First-principles data

rhombohedral GeBiSbTe4 (space group R3m) / rev-vdW-DF2 / volume of the unit cell (hexagonal axes, Z = 3) 667.2 Å³
Ca2Pt2Pb (space group Fdd2) / DFT (r2SCAN) / unit-cell volume (Z = 8) 936.0 Å³
L21 TiNi2In / DFT (LDA) / cell volume V (Z = 4) 212.5 Å³
cubic BN (space group F-43m) / DFT (LDA) / unit cell volume 45.84 Å³ / number of formula units Z 4
tetragonal BaAl2S4 (space group I422) / DFT (r2SCAN) / cell volume V (Z = 2) 360.6 Å³
rhombohedral CdZnO2 (space group R3m) / DFT (PBE) / unit cell volume (hexagonal axes) 175.3 Å³ / number of atoms in the cell 12
tetragonal BaLa2Cu (space group P4mm) / optPBE-vdW / unit-cell volume (4 atoms) 138.7 Å³
rhombohedral Cs3Cu3As2 (space group R-3m) / PET-OMat-S (machine-learned potential) / unit cell volume (hexagonal axes) 749.7 Å³ / number of atoms in the cell 24
orthorhombic Fe3GaN (space group Cmcm) / PET-OMat-S (machine-learned potential) / unit cell volume (Z = 4) 214.3 Å³ / volume per atom 10.72 Å³
ilmenite-type LiNbO3 (space group R-3) / hybrid DFT (HSE06) / unit cell volume (hexagonal axes, Z = 6) 333.5 Å³
monoclinic SnHg2TeSSe (space group P2_1) / DFT (PBEsol) (remark: doubtful) / cell volume (Z = 2) 361.7 Å³ / volume per atom 30.14 Å³
rhombohedral Ga5NAs2Sb2 (space group R3m) / DFT (r2SCAN) / unit cell volume (hexagonal axes, Z = 3) 684.5 Å³
EuVO4 (space group I41/amd) / optB86b-vdW / unit cell volume 337.7 Å³ / number of atoms in the cell 24
orthorhombic BaAl2Ge2 (space group Fmmm) / PET-OMat-S (machine-learned potential) (remark: doubtful: it relaxed to a cell whose proportions differ from the given one's by over 8%) / cell volume 483.3 Å³ / number of formula units Z 4
triclinic DyCuW2O8 (space group P-1) / DFT (r2SCAN) / cell volume V (12 atoms) 154.0 Å³ / volume per atom 12.83 Å³
Tl (space group P63/mmc) / PET-MAD-S 1.6 (machine-learned potential) / unit cell volume 60.12 Å³ / number of atoms in the cell 2